DFT results

formula, space group, method, result
orthorhombic Sc5Ga2Te2, "Cmce, no. 64", r2SCAN, states at the Fermi level 0.42 per eV per atom
trigonal Ta3Co3Cu4, "P3m1, no. 156", r2SCAN, density of states within about 0.2 eV of the Fermi level 0.686 states/eV per atom; spin polarisation near the Fermi level -23.35 %; largest spin moment on one atom 1.999 μB
rhombohedral YPtAuZn, "R3m, no. 160", r2SCAN, field gradient Vzz (Y) -4.44 ×10²¹ V/m²; field gradient's asymmetry (Y) 0.00; field gradient Vzz (Zn) 7.68 ×10²¹ V/m²; field gradient's asymmetry (Zn) 0.00; quadrupole coupling size (Zn) 22.7 MHz; highest NQR line (Zn) 6.80 MHz
orthorhombic Ti3Ru4Ta, "Pmmm, no. 47", MACE-MPA-0 (machine-learned potential), lowest optical phonon at the zone centre (negative if imaginary) 85.87 cm⁻¹